1. Ta-Ni compound TaNi5 in F-43m: r2SCAN meta-GGA distance to the convex hull 20 meV per atom, atomisation energy per atom 5.41 eV per atom, Fermi-level density of states 0.68 per eV per atom, γ_band 9.66 mJ/(mol K²), D_calc 11.37 g/cm³, formation enthalpy with spin-orbit coupling -0.208 eV per atom
2. Na3AgU2S6 in C2/m: r2SCAN meta-GGA distance to the convex hull 7 meV per atom, atomisation energy per atom 4.42 eV per atom, Fermi-level density of states 0.15 per eV per atom, γ_band 4.2 mJ/(mol K²), D_calc 5.16 g/cm³, formation enthalpy with spin-orbit coupling -1.536 eV per atom
3. Y-Nb-Fe compound Y3NbFe8 in R3m: r2SCAN meta-GGA distance to the convex hull 51 meV per atom, atomisation energy per atom 4.64 eV per atom, Fermi-level density of states 0.29 per eV per atom, γ_band 8.2 mJ/(mol K²), D_calc 7.03 g/cm³
4. Ba5Zn4Ga in P4/mmm: r2SCAN meta-GGA distance to the convex hull 51 meV per atom, atomisation energy per atom 2.09 eV per atom, Fermi-level density of states 0.67 per eV per atom, γ_band 15.9 mJ/(mol K²), D_calc 5.00 g/cm³
5. tungsten aluminum boride (W2AlB2) in P4/mbm: r2SCAN meta-GGA distance to the convex hull 4 meV per atom, atomisation energy per atom 6.72 eV per atom, Fermi-level density of states 0.35 per eV per atom, γ_band 4.15 mJ/(mol K²), D_calc 12.76 g/cm³, formation enthalpy with spin-orbit coupling -0.320 eV per atom
6. La-In compound La5In3 in I4/mcm: r2SCAN meta-GGA distance to the convex hull 0.0 meV per atom, atomisation energy per atom 3.90 eV per atom, Fermi-level density of states 0.79 per eV per atom, γ_band 14.88 mJ/(mol K²), D_calc 6.50 g/cm³
7. lutetium ruthenium germanide (LuRuGe) in Pnma: r2SCAN meta-GGA distance to the convex hull 33 meV per atom, atomisation energy per atom 5.59 eV per atom, Fermi-level density of states 0.77 per eV per atom, γ_band 5.46 mJ/(mol K²), D_calc 10.84 g/cm³
8. La2Se5 in Cmcm: r²SCAN+rVV10 distance to the convex hull 67 meV per atom, atomisation energy per atom 4.82 eV per atom, Fermi-level density of states 0.16 per eV per atom, γ_band 2.59 mJ/(mol K²), D_calc 6.25 g/cm³
9. Mo-Rh-Ir compound MoRh6Ir2 in C2/m: r2SCAN meta-GGA distance to the convex hull 31 meV per atom, atomisation energy per atom 5.96 eV per atom, Fermi-level density of states 0.91 per eV per atom, γ_band 19.26 mJ/(mol K²), D_calc 14.48 g/cm³, formation enthalpy with spin-orbit coupling -0.128 eV per atom
10. HfZrAg2Ge4 in P4mm: r2SCAN meta-GGA distance to the convex hull 79 meV per atom, atomisation energy per atom 4.50 eV per atom, Fermi-level density of states 0.37 per eV per atom, γ_band 7.04 mJ/(mol K²), D_calc 9.00 g/cm³, formation enthalpy with spin-orbit coupling -0.335 eV per atom
11. strontium nickel oxide (Sr2NiO4) in Fd-3m: r²SCAN+U distance to the convex hull 444 meV per atom, Fermi-level density of states 0.50 per eV per atom, γ_band 8.19 mJ/(mol K²), D_calc 4.61 g/cm³
12. Ca-Rh-Au compound Ca7Rh2Au2 in Imm2: r2SCAN meta-GGA distance to the convex hull 28 meV per atom, atomisation energy per atom 3.45 eV per atom, Fermi-level density of states 0.40 per eV per atom, γ_band 10.2 mJ/(mol K²), D_calc 5.01 g/cm³, formation enthalpy with spin-orbit coupling -0.510 eV per atom